| Compound | Symmetry | Theory | Atomic volume [Å³/atom] |
|---|---|---|---|
| GdMgCu$_2$ | #225 | PBE | 18.8 |